DFT results

At the r2SCAN+U level, B2 Cr1 In1 O6 (space group R-3) (calculated at 600 K) shows a frequency at 50% cumulative lattice thermal conductivity for 100 nm grains of 112 cm^-1 and a frequency at 90% cumulative lattice thermal conductivity for 100 nm grains of 293 cm^-1.
At the r2SCAN+U level, Na2TlCeI6 (space group R3) shows a number of 6s electrons per thallium atom in filled states of 2.0, an occupied Tl 6s band center relative to the valence band maximum of -3.96 eV, a number of 6p electrons per thallium atom in filled states of 0.9, a number of 5d electrons per cerium atom in filled states of 1.7, a number of 4f electrons per cerium atom in filled states of 1.2 and an occupied Ce 4f band center relative to the valence band maximum of -0.07 eV.
At the r²SCAN level, Y3Al2 (space group P42/mnm) shows an average second-order on-site IFC of Y atoms of 78 N/m and an average second-order on-site IFC of Al atoms of 77 N/m.
According to r2SCAN+rVV10, R3m BaTiO3(11-20) on Fm-3m GeTe(100) has an ideal work of separation (W_sep) of 0.52 J/m^2, a minimum distance across the interface d_min of 1.95 Å and an interfacial dipole of -1.13 eV.
According to r²SCAN, barium hexafluorozirconate (BaZrF6) (space group P21/c) has a me* along b of 4.2 m_0, an electron mass 16° off the c-axis of 8.4 m_0 and a conduction-band effective mass 16° off the bc-plane normal of 22 m_0.
According to GGA-PBEsol, neutral interstitial C in Rh3 Ti4 (space group R-3) (in the rhodium-rich limit, using a cell of 28 atoms) has a formation energy of -0.2 eV.
At the r2SCAN+rVV10 level, MnNi7 (space group Fm-3m) (-0.75% biaxial strain in the (001) plane) shows a density of electronic states g(E) within roughly 0.2 eV on either side of the Fermi level of 0.885 states/eV per atom, a spin polarization P close to the Fermi level of -68.70 %, a maximum local spin moment of 3.538 μB, an E_strain of 0.978 meV/atom and a direction-averaged in-plane stress σip (positive for tension) of -2.092 GPa.
At the SevenNet-0 (machine-learned potential) level, Li1 Pd3 Pt2 (space group P4/mmm) shows an atomic volume of 15 Å^3/atom.
According to r2SCAN+rVV10, Ir2 Te6 W1 (space group P-1) has an exfoliation energy normalised by in-plane area of 21.7 meV/Å^2.
At the r²SCAN level, As1 Cu1 Hf2 (space group P21/m) shows an average interband ε₂ between 800 and 2500 nm of 22.
At the r2SCAN + spin-orbit coupling level, conduction-band electrons in Nb1 Pt2 Sc1 Sn2 (space group Pmn21) (remark: The undoped crystal's own electrons and holes change the coefficient by 10 μV/K or more up to 10¹⁸ per cm³ at 600 K and up to 10¹⁹ at 900 K, and the second set's often at heavier doping and lower temperature too. Those values hang on the gap, and on giving electrons and holes the same relaxation time. HSE06 gives these bands a gap of 0.88 eV) shows a peak τ-scaled power factor σS²/τ at room temperature of 7.8 ×10¹⁰ W/(m K² s), a peak τ-scaled power factor σS²/τ at 600 K of 20 ×10¹⁰ W/(m K² s) and a peak τ-scaled power factor σS²/τ at 900 K of 32 ×10¹⁰ W/(m K² s).
At the r²SCAN level, rubidium hydrogen sulfate (RbHSO4) (space group P21/c) shows a stiffness matrix element C46 of -0.7 GPa.
At the r2SCAN+DMFT at 600 K with a fixed double counting level, Mn6 Nb1 V2 (space group I4/mmm) (double counting: fixed, bands: r2scan, kelvin: 600) shows a magnetic-ion contribution to the states at the poorer edge of the DMFT gap (0 if there is no gap or a wide band sets it) of 0.00 %.
According to r²SCAN, Co1 Mo1 Nb2 (space group P4/mmm) has a ΔEf of -0.1 eV/atom.
According to PBEsol+DMFT, Co2 In1 S2 (space group I4/mmm) has a largest paramagnetic-state d-shell local moment at long times of 0.417 μB, a maximum instantaneous local moment of a d shell of 1.498 μB and a quasiparticle mass enhancement factor m*/mb of 1.565.
According to PET-OMAD-S (machine-learned potential), As1 Cd1 Sb1 (space group P3m1) has a lowest optical-branch frequency at the BZ center (negative for an imaginary mode) of 92.36 cm^-1.
At the r²SCAN level, F3 In1 V1 (space group Pm-3m) (biaxial ε∥ = -3%, (111) plane) shows a magnetic moment of 0.0 Bohr magnetons per atom.
At the r²SCAN level, ordered Ge0.5Sn0.5S (space group C2/m) shows an atomic volume of 22 Å^3/atom.
At the HSE06 + spin-orbit coupling level, Ba1 Ca1 Si1 (space group P4/nmm) shows an undoped electrical conductivity over relaxation time along the a axis at room temperature of 0.00052 ×10¹⁸ per Ω m s, an undoped electrical conductivity over relaxation time along the a axis at 600 K of 0.11 ×10¹⁸ per Ω m s, an undoped electrical conductivity over relaxation time along the a axis at 900 K of 0.84 ×10¹⁸ per Ω m s, a σc/τ (undoped, 300 K) of 7.2e-05 ×10¹⁸ per Ω m s, a σc/τ (undoped, 600 K) of 0.016 ×10¹⁸ per Ω m s and a σc/τ (undoped, 900 K) of 0.12 ×10¹⁸ per Ω m s.
At the r²SCAN level, B1 Cl6 Sc4 (space group Pbam) shows a width of the photon-energy range with hyperbolic dispersion of 0.51 eV and an average interband ε₂ between 800 and 2500 nm of 0.96.
According to HSE, interstitial S in Zn2TeS (space group Cm) (remark: further charges may be stable) has an E(2-/0) - E_VBM of 1.96 eV and an E_CBM - E(2-/0) of 0.14 eV.
At the r²SCAN level, C1 Ni1 Rh2 Zn1 (space group P4/mmm) shows a bare conduction-electron plasma energy Ep of 2.22 eV, a lowest unscreened intraband plasma energy over electric-field directions of 2.05 eV, a lowest bulk plasmon energy of 16.24 eV, a negative of the ratio of the real to the imaginary part of the permittivity at 633 nm of 0.17, a solar absorptance of an opaque sample of 41 % and a light transmittance τv of a 10 nm layer of 24 %.
At the r²SCAN level, Ge3 Ir4 Mg1 Y2 (space group P-4m2) shows an unscreened plasma frequency of 3.95 eV, an rms electron group velocity at EF of 4.74 ×10⁵ m/s, a ρ0λ product of 15.7 ×10⁻¹⁶ Ω m², a smallest intraband plasma frequency of 3.49 eV, a highest plasma frequency ωp in any direction of 4.17 eV and a resistivity × MFP along the best axis of 14.2 ×10⁻¹⁶ Ω m².
At the r2SCAN+rVV10 level, PdSe2Cl2 (space group C2/m) shows a hole density-of-states effective mass of 0.85 m_0, a 300 K effective density of valence-band states NV of 2e+19 per cm³ and a valence-band separation Ev1 − Ev2 of 0.43 eV.
According to r²SCAN, Cu1 Mg7 O8 (space group P4/mmm) has a bulk modulus of 171 GPa.
At the r²SCAN level, a TiN/β-Ga2O3 (010) stack shows an energy per unit interface area of 1.19 J/m^2.
According to r²SCAN, Ag3 F4 K1 (space group Pm-3n) has a me* (DOS) of 0.53 m_0, a 300 K effective density of conduction-band states NC of 9.8e+18 per cm³, an energy distance from the lowest conduction band to the next of 3.01 eV, a hole effective mass of 4.9 m_0, a hole density-of-states effective mass of 22 m_0 and a 300 K effective density of valence-band states NV of 2.5e+21 per cm³.
According to r2SCAN+rVV10, Fr2 Nb1 Ni1 S4 (space group Fddd) has a niobium electric field gradient (Vzz) of -7.98 ×10²¹ V/m², a quadrupole asymmetry parameter for niobium of 0.30, a size of the Nb NMR quadrupolar coupling CQ of 61.7 MHz, a highest NQR transition frequency for Nb of 10.2 MHz, a sulfur electric field gradient (Vzz) of 4.19 ×10²¹ V/m² and a quadrupole asymmetry parameter for sulfur of 0.01.
At the optB88-vdW level, Fe1 La3 O6 (space group Cmc21) (↑↓↑↓ spin stacking of (001) planes) (remark: doubtful: it includes the strain energy of another functional's geometry) shows an energy relative to the ferromagnetically initialized state of 0.07 meV per Fe atom.
According to r2SCAN + spin-orbit coupling, valence-band holes in As1 Sb1 Se3 (space group P21/m) (remark: The undoped crystal's own electrons and holes change the coefficient by 10 μV/K or more up to 10¹⁹ per cm³ at 600 K and up to 10²⁰ at 900 K, and the second set's often at heavier doping and lower temperature too. Those values, of which some even have their sign reversed, hang on the gap, and on giving electrons and holes the same relaxation time. r2SCAN usually makes a gap too narrow. HSE06 gives these bands a gap of 0.54 eV) has a peak τ-scaled power factor σS²/τ at room temperature of 17 ×10¹⁰ W/(m K² s), a peak τ-scaled power factor σS²/τ at 600 K of 32 ×10¹⁰ W/(m K² s) and a peak τ-scaled power factor σS²/τ at 900 K of 41 ×10¹⁰ W/(m K² s).
According to r2SCAN+rVV10, C36H16N4O2 (space group P-1) has a bulk modulus of 15 GPa.
At the r²SCAN level, Al2 As5 Ga4 Sb1 (space group P3m1) (remark: doubtful) shows a c-axis lattice thermal conductivity at room temperature of 18.93 W m-1 K-1.